[MACE-MPA-0+D3(BJ) (machine-learned potential)] CaZnAsI in R-3m, no. 166: cell volume V (hexagonal axes, Z = 6) = 652.0 Å³
[PET-OMat-S (machine-learned potential)] Ta2AsP in Imm2: cell volume V = 133.9 Å³, number of formula units Z = 2, volume per atom = 16.74 Å³
[GGA-PBE] ilmenite CdSnO3 in R-3, no. 148: cell volume V (hexagonal axes, 30 atoms) = 408.4 Å³
[MACE-MPA-0+D3(BJ) (machine-learned potential)] Na2S in P4_2/mnm, no. 136: cell volume V (6 atoms) = 157.3 Å³, volume per atom = 26.22 Å³
[r2SCAN+SOC] V2MoSi in P4_2/mmc, no. 131: cell volume V = 107.3 Å³, number of formula units Z = 2, volume per atom = 13.41 Å³
[PBE+D3(BJ)] NbS2 in P-3m1: cell volume V = 54.51 Å³, number of atoms in the cell = 3, volume per atom = 18.17 Å³
[r2SCAN+rVV10] SrUF6 in P4_2/m, no. 84: cell volume V (Z = 2) = 241.3 Å³
[r²SCAN] LiLaIn6 in P4/mmm, no. 123 (remark: doubtful: the k-mesh, or the interpolation on it, may be too coarse): cell volume V (Z = 1) = 200.2 Å³
[r²SCAN] K3Pd4F13 in I4/mmm, no. 139: cell volume V (Z = 2) = 571.6 Å³
[HSE12s] Mg2YZn3 in P4/mmm, no. 123: cell volume V = 119.2 Å³, number of atoms in the cell = 6
[GGA-PBE] MgBeF4 in Cmcm: cell volume V (24 atoms) = 269.3 Å³
[r²SCAN] Ta6CoB2 in P-62m, no. 189: cell volume V = 130.0 Å³, number of atoms in the cell = 9
[GGA-PBE] Zn4TeSe3 in P-43m, no. 215: cell volume V = 200.1 Å³, number of formula units Z = 1, volume per atom = 25.01 Å³
[PET-MAD-S 1.6 (machine-learned potential)] In2Al5Sb7 in R3m, no. 160: cell volume V (hexagonal axes, Z = 3) = 1302 Å³
[r²SCAN] LaPdSn in P-62m: cell volume V (9 atoms) = 216.5 Å³, volume per atom = 24.06 Å³
[GGA-PBE] double perovskite Sr2AlTaO6 in Fm-3m, no. 225: cell volume V = 485.6 Å³, number of formula units Z = 4, volume per atom = 12.14 Å³
[optB88-vdW] GaAlSe2 in R3m, no. 160: cell volume V (hexagonal axes) = 303.8 Å³, number of formula units Z = 3, volume per atom = 25.32 Å³
[r²SCAN] Cu7Zn4Ga in P-1, no. 2: cell volume V = 148.3 Å³, number of formula units Z = 1, volume per atom = 12.36 Å³
[MACE-MPA-0 (machine-learned potential)] NaBaCePO6 in F-43m, no. 216: cell volume V (40 atoms) = 518.8 Å³
[rev-vdW-DF2] 12R-PbI2: cell volume V (hexagonal axes, Z = 6) = 765.5 Å³
[GGA-PBEsol] O3-NaRhO2 in R-3m: cell volume V (hexagonal axes, Z = 3) = 128.4 Å³
[AM05] LaPtGe3 in I4mm, no. 107: cell volume V = 197.6 Å³, number of atoms in the cell = 10
[r2SCAN+rVV10] TaMoReSe6 in Cm, no. 8: cell volume V (18 atoms) = 376.1 Å³, volume per atom = 20.89 Å³
[r2SCAN-L] Pt2Al3 in P-3m1, no. 164: cell volume V = 80.20 Å³, number of atoms in the cell = 5, volume per atom = 16.04 Å³
[PET-OMat-S (machine-learned potential)] SnBi in P6_3/mmc, no. 194: cell volume V = 134.5 Å³, number of atoms in the cell = 4, volume per atom = 33.64 Å³
[HSE06] ScSbO3 in R3m: cell volume V (hexagonal axes) = 223.1 Å³, number of atoms in the cell = 15
[r²SCAN] BeIn2GeSb4 in I-4, no. 82: cell volume V = 478.2 Å³, number of formula units Z = 2, volume per atom = 29.89 Å³
[r²SCAN] Ni6CoPt in P-6m2, no. 187: cell volume V (Z = 1) = 90.16 Å³
[MACE-MPA-0 (machine-learned potential)] Ga3P2Sb in Cm, no. 8: cell volume V (24 atoms) = 569.2 Å³, volume per atom = 23.72 Å³
[r²SCAN] Cu2MnI4 in I-42m: cell volume V = 451.1 Å³, number of atoms in the cell = 14
[r²SCAN] ZnTaPt2 in Pmm2, no. 25: cell volume V (Z = 1) = 62.03 Å³
[r²SCAN] LiBiTi2O6 in R3, no. 146: cell volume V (hexagonal axes) = 343.4 Å³, number of formula units Z = 3